Computed values

We ran a dielectric-dependent hybrid + spin-orbit coupling on PbHfO3/BaZrO3 on PbHfO3(001) and found that its hole barrier from PbHfO3 into BaZrO3 is 1.06 eV, its calculated E_g(PbHfO3) is 3.48 eV and its calculated E_g(BaZrO3) is 5.28 eV. We ran a dielectric-dependent hybrid + spin-orbit coupling on the Sr0.5Pb0.5Zr0.5Sn0.5O3/SrZrO3 heterojunction on KTaO3(001) and found that its hole barrier from Sr0.5Pb0.5Zr0.5Sn0.5O3 into SrZrO3 is 1.134 eV, its calculated E_g(Sr0.5Pb0.5Zr0.5Sn0.5O3) is 4.127 eV and its calculated E_g(SrZrO3) is 5.897 eV. When the Al0.6875Ga0.3125N/Al0.125Ga0.875N heterojunction on GaN(0001) is calculated with HSE06 + spin-orbit coupling (remark: this method failed a lab check: barrier for holes), the hole barrier from Al0.6875Ga0.3125N into Al0.125Ga0.875N is -0.297 eV. We ran a dielectric-dependent hybrid + spin-orbit coupling on the β-Al0.25In0.25Ga1.5O3/β-Al1.5Ga0.5O3 heterojunction on β-Al0.25Ga1.75O3(010) (remark: this method failed a lab check: barrier for holes) and found that its hole barrier from β-Al0.25In0.25Ga1.5O3 into β-Al1.5Ga0.5O3 is 0.144 eV. When the GaAs0.625P0.375/Ge heterojunction on Ge(110) is calculated with HSE06 + spin-orbit coupling, the hole barrier from GaAs0.625P0.375 into Ge is -0.697 eV, the calculated E_g(GaAs0.625P0.375) is 1.552 eV and the calculated E_g(Ge) is 0.716 eV. We ran a dielectric-dependent hybrid + spin-orbit coupling on the LaAl0.5Lu0.5O3/AgTa0.75Nb0.25O3 heterojunction on LaAl0.5Lu0.5O3(001) and found that its hole barrier from LaAl0.5Lu0.5O3 into AgTa0.75Nb0.25O3 is -0.517 eV, its calculated E_g(LaAl0.5Lu0.5O3) is 6.499 eV and its calculated E_g(AgTa0.75Nb0.25O3) is 2.816 eV. We ran HSE06 + spin-orbit coupling on the In0.125Al0.875N/Al0.6875Ga0.3125N heterojunction on GaN(0001) (remark: this method failed a lab check: barrier for holes) and found that its hole barrier from In0.125Al0.875N into Al0.6875Ga0.3125N is -0.046 eV. When Ba0.5Sr0.5ZrO3/PbSnO3 on LaInO3(001) is calculated with a dielectric-dependent hybrid + spin-orbit coupling, the hole barrier from Ba0.5Sr0.5ZrO3 into PbSnO3 is -0.813 eV, the calculated E_g(Ba0.5Sr0.5ZrO3) is 5.492 eV and the calculated E_g(PbSnO3) is 2.993 eV. When the Al0.625Ga0.375As/GaP0.6875Sb0.3125 heterojunction on GaAs(110) is calculated with HSE06 + spin-orbit coupling, the hole barrier from Al0.625Ga0.375As into GaP0.6875Sb0.3125 is -0.517 eV and the calculated E_g(Al0.625Ga0.375As) is 1.95 eV. When Ba0.5Pb0.5ZrO3/Ba0.5Pb0.5Hf0.75Ge0.25O3 on Ba0.5Pb0.5Hf0.75Ge0.25O3(001) is calculated with a dielectric-dependent hybrid + spin-orbit coupling, the hole barrier from Ba0.5Pb0.5ZrO3 into Ba0.5Pb0.5Hf0.75Ge0.25O3 is 0.283 eV, the calculated E_g(Ba0.5Pb0.5ZrO3) is 4.165 eV and the calculated E_g(Ba0.5Pb0.5Hf0.75Ge0.25O3) is 4.385 eV. We ran HSE06 + spin-orbit coupling on Ge/Zn0.875Cd0.125S0.1875Se0.8125 on Ge(110) and found that its hole barrier from Ge into Zn0.875Cd0.125S0.1875Se0.8125 is 1.576 eV, its calculated E_g(Ge) is 0.716 eV and its calculated E_g(Zn0.875Cd0.125S0.1875Se0.8125) is 2.265 eV. We ran HSE06 + spin-orbit coupling on the In0.1875Al0.8125N/GaN heterojunction on AlN(0001) (remark: this method failed a lab check: barrier for holes) and found that its hole barrier from In0.1875Al0.8125N into GaN is -0.0981 eV.